First-principles data

Formula & Theory & Remark & Vibrational entropy at 300 K [k_B per atom] & Zero-point energy [meV/atom] \\
\hline
glassy In2O3-GeO2-WO3 (34.2 mol% In2O3 and 26.8 mol% WO3, balance GeO2) & r2SCAN+rVV10 & a learned potential made the glass & 2.51 & 70.2 \\
glassy Hf0.65Si0.35O0.8N0.8 & r2SCAN+rVV10 & a learned potential made the glass & 2.12 & 82.0 \\
glassy In2O3-HfO2-ZnO-SnO2 (32 mol% HfO2, 18.7 mol% ZnO and 16 mol% SnO2, balance In2O3) & r2SCAN+rVV10 & a learned potential made the glass & 2.66 & 62.2 \\
glassy S50Te34Ge16 & r2SCAN+rVV10 & a learned potential made the glass & 4.57 & 33.3 \\
an amorphous solid of 80.0% TeO2, 5.0% Li2O, 15.0% Nb2O5 by moles & r2SCAN+rVV10 & a learned potential made the glass & 2.73 & 64.8 \\
glassy Si0.5La0.31Zr0.19O0.94N0.6 & r2SCAN+rVV10 & a learned potential made the glass & 2.12 & 83.4 \\
glassy HfO2-Ta2O5-Al2O3-ZrO2 (22.2 mol% ZrO2, 19 mol% Ta2O5 and 11.8 mol% Al2O3, balance HfO2) & r2SCAN+rVV10 & a learned potential made the glass & 2.26 & 72.9 \\
glassy Ta0.53Nb0.47O2.5 & r2SCAN+rVV10 & a learned potential made the glass; the cells have voids & 2.42 & 71.7 \\